Calculated properties

Task: estimate the GGA-PBEsol result for orthorhombic ZnGeN2 in Pna21 (+1.5% uniaxial strain along [100]).
Answer: calculated band gap 1.76 eV
When unstrained ZnGeN2 (Pna21) is measured, the band gap is 3.2 eV.